First-principles data

1. Gd3AcV4O16 (C222): r2SCAN energy above the hull (EAH) 15 meV atom⁻¹, cohesive energy per atom 6.57 eV atom⁻¹, D_calc 5.57 g/cm3, SOC-corrected formation energy -3.245 eV atom⁻¹
2. CsAmMo2O8 (No. 49): r2SCAN energy above the hull (EAH) 0.0 meV atom⁻¹, cohesive energy per atom 5.58 eV atom⁻¹, D_calc 5.75 g/cm3, SOC-corrected formation energy -2.519 eV atom⁻¹
3. Ba2ErPuO6 (C2/m): r2SCAN (remark: 4f levels left out) energy above the hull (EAH) 0.0 meV atom⁻¹, D_calc 8.09 g/cm3, net magnetic moment excluding 4f moments 0.00 μB per formula unit
4. SrCuAtO6 (No. 149): r2SCAN energy above the hull (EAH) 108 meV atom⁻¹, D_calc 5.87 g/cm3, SOC-corrected formation energy -0.941 eV atom⁻¹
5. C16H10Se4 (P21/c): r²SCAN+rVV10 energy above the hull (EAH) 230 meV atom⁻¹, cohesive energy per atom 5.13 eV atom⁻¹, D_calc 2.41 g/cm3
6. Ag3NbTe2Se2 (No. 35): r²SCAN+rVV10 energy above the hull (EAH) 75 meV atom⁻¹, cohesive energy per atom 3.68 eV atom⁻¹, D_calc 5.71 g/cm3, SOC-corrected formation energy -0.345 eV atom⁻¹
7. RaAl2Se4 (I422): r²SCAN+rVV10 energy above the hull (EAH) 7 meV atom⁻¹, cohesive energy per atom 4.34 eV atom⁻¹, D_calc 4.74 g/cm3, SOC-corrected formation energy -1.482 eV atom⁻¹
8. K2Li2GeO4 (No. 2): r2SCAN energy above the hull (EAH) 2 meV atom⁻¹, cohesive energy per atom 4.24 eV atom⁻¹, D_calc 3.05 g/cm3
9. Tl2AcSbTe4 (No. 10): r²SCAN+rVV10 energy above the hull (EAH) 56 meV atom⁻¹, cohesive energy per atom 3.42 eV atom⁻¹, D_calc 7.15 g/cm3, SOC-corrected formation energy -0.711 eV atom⁻¹
10. Fr2TlGaCl6 (No. 225): r²SCAN+rVV10 energy above the hull (EAH) 21 meV atom⁻¹, D_calc 4.99 g/cm3, SOC-corrected formation energy -1.753 eV atom⁻¹
11. BaGeAs2 (No. 122): r²SCAN+rVV10 energy above the hull (EAH) 43 meV atom⁻¹, cohesive energy per atom 3.83 eV atom⁻¹, D_calc 5.35 g/cm3
12. spinel CdIn2Se4: r²SCAN+rVV10 energy above the hull (EAH) 0.0 meV atom⁻¹, cohesive energy per atom 3.20 eV atom⁻¹, D_calc 5.92 g/cm3 [experiment: CdIn2Se4 (tetragonal pseudocubic, P-42m): density = 5.54 g/cm³]